First-principles data

1. Fe1 Sb1 Zr1 (F-43m, No. 216): G₀W₀@PBEsol τe at 2 eV (G₀W₀, PBEsol starting point) 7.1 fs, inelastic mean free path λ for electrons at 2 eV from one-shot GW with a PBEsol starting point 1.9 nm, inelastic mean free path λ for electrons at 5 eV from one-shot GW with a PBEsol starting point 1.4 nm, inelastic lifetime τ of 2 eV holes from PBEsol-based G0W0 1.8 fs, inelastic mean free path λh for holes at 2 eV from one-shot GW with a PBEsol starting point 0.5 nm, IMFP of majority-spin electrons relative to minority-spin electrons at 2 eV (single-shot GW, PBEsol orbitals) 2.29